Calculated properties

Compound & Symmetry & Functional & Remark & Result \\
\hline
monoclinic CuO & - & RPBE & - & unit cell volume 92.88 Å³; number of formula units Z 4 \\
Ca$_{2}$Fe$_{2}$TaN$_{5}$ & Pnnm & r2SCAN & - & volume of the unit cell (Z = 2) 256.4 Å³ \\
Ba$_{3}$CaRh$_{2}$O$_{8}$ & P-3m1 & r2SCAN & - & cell volume 230.8 Å³; number of formula units Z 1 \\
La$_{3}$Ge & Pm-3m & PET-MAD-S 1.6 (machine-learned potential) & - & volume of the unit cell (4 atoms) 116.8 Å³ \\
CdCuAl$_{4}$O$_{8}$ & F-43m & SevenNet-l3i5 (machine-learned potential) & - & cell volume (Z = 4) 575.9 Å³ \\
Cs$_{3}$B$_{11}$CH$_{2}$ & I4mm & r2SCAN+rVV10 & - & volume of the conventional unit cell 448.1 Å³; number of atoms in the cell 34 \\
W2Mo2CrN5 & P3m1 & MACE-MPA-0 (machine-learned potential) & - & conventional cell volume (20 atoms) 193.4 Å³; volume per atom 9.670 Å³ \\
HfTiNbN$_{3}$ & P3m1 & SevenNet-0 (machine-learned potential) & - & volume of the conventional unit cell 64.79 Å³; number of atoms in the cell 6 \\
LaTaNbIr$_{2}$ & F222 & r2SCAN & - & conventional cell volume 425.3 Å³; number of atoms in the cell 20 \\
Pb$_{2}$SSe & P4/nmm & rev-vdW-DF2 & - & conventional cell volume (8 atoms) 223.5 Å³; volume per atom 27.93 Å³ \\
Na$_{2}$TiN$_{2}$ & P-3m1 & PBEsol & - & cell volume V 73.28 Å³; number of formula units Z 1; volume per atom 14.66 Å³ \\
PtSi$_{29}$N$_{40}$ & P1 & r2SCAN & - & cell volume 732.9 Å³; number of atoms in the cell 70; volume per atom 10.47 Å³ \\
Ni5Tl & Cmmm & HISS & doubtful: the cell isn't fully relaxed & cell volume 162.1 Å³; number of atoms in the cell 12 \\
Cr$_{3}$Fe & Cmcm & PBEsol & - & cell volume 175.1 Å³; number of formula units Z 4; volume per atom 10.95 Å³ \\
Ca$_{3}$Cu$_{2}$Al$_{7}$ & R-3m & r2SCAN & - & volume of the unit cell (hexagonal axes, 36 atoms) 685.8 Å³ \\
Ta$_{2}$NbAsN$_{2}$ & Amm2 & TM & - & unit cell volume (12 atoms) 153.9 Å³; volume per atom 12.82 Å³ \\